According to GGA-PBE, NbHfO4 (#59) has a volume of the unit cell (12 atoms) of 133.3 Å³ and a volume per atom of 11.11 Å³.